Calculated properties

Na3H2F (Immm); HSE06 hybrid DFT; wavenumber of the lowest-lying optical phonon at the Brillouin zone centre (negative if imaginary): 146.0 cm^-1
TiCO3 (Cmmm, no. 65); r²SCAN+U+rVV10; V/N: 11.1 Å³/atom
RuPt4Pd (P4/mmm), (110) surface, 7.7 Å film; rev-vdW-DF2 (remark: doubtful: it includes the strain energy of another functional's geometry); surface formation energy: 2.38 J m-2
MoFe4Pt (F-43m, no. 216), Mo-site Pb, substitution level 1/4; BEEF-vdW (remark: doubtful); substitution energy: 1.93 eV
KLi2Br3 (Immm, no. 71); HSE06 hybrid DFT; theoretical band gap: 5.54 eV
ScZr2Mn (I4/mmm, no. 139); r2SCAN meta-GGA; L* value: 83; CIELAB a* (+ red, − green): -3; b* coordinate in CIELAB colour space: 6; chroma C*: 6
Ta4BTe8 (Pbam, no. 55); G₀W₀@r²SCAN; quasiparticle band narrowing at the Fermi energy (G₀W₀ on top of r²SCAN): -5 %; G0W0 occupied bandwidth (r2SCAN starting point): 6.38 eV; quasiparticle residue ZF at the Fermi surface in G₀W₀ starting from r2SCAN: 0.698
Co7PtSi16 (Fm-3m, no. 225); r2SCAN meta-GGA; magnetization M: 0.00 Bohr magnetons per atom
La2MgAl7 (P-4m2, no. 115); r2SCAN meta-GGA; interband part of Im ε(ω) at a photon energy of 0.5 eV: 59; interband part of Im ε(ω) at a photon energy of 0.75 eV: 46; interband part of Im ε(ω) at a photon energy of 1 eV: 35; interband part of Im ε(ω) at a photon energy of 1.25 eV: 30; interband part of Im ε(ω) at a photon energy of 1.5 eV: 30; interband part of Im ε(ω) at a photon energy of 2 eV: 26
CsVW2S6 (P-62m); r²SCAN+rVV10; mass density: 5.24 g cm⁻³; formation energy with respect to competing phases: -12 meV/atom; E_coh: 5.22 eV atom⁻¹
Ir6ZnGa5 (Cmmm, no. 65); r2SCAN meta-GGA; real dielectric function ε1(633 nm): 3.2; Im(ε) at 633 nm: 17
Ca2La7Ni3N9 (C2/m, no. 12); r2SCAN meta-GGA; bulk modulus: 117 GPa
C2/m Ni3Sn4(100) on R-3c Ga2O3(01-12); r²SCAN+rVV10; shortest film–substrate distance: 1.98 Å
Ga2GeTe (Pmc2_1, no. 26); r²SCAN+rVV10; shear elastic modulus: 33 GPa; E-modulus: 83 GPa
PuH2Cl8 (P-1, no. 2); r²SCAN+rVV10 shifted to the HSE06 gap; refractive index n (λ → ∞): 2.17; electronic part of the relative permittivity (εel): 4.72; index of refraction n for 589 nm light: 2.55; optical birefringence (λ → ∞): 0.109; birefringence at 589 nm: 0.652; direct absorption onset at α = 1 μm⁻¹: 1.70 eV
selenium trioxide (SeO3) (Cmcm, no. 63); DFT-LDA (remark: doubtful: it relaxed to a cell whose proportions differ from the given one's by over 8%); electron effective mass: 0.56 m₀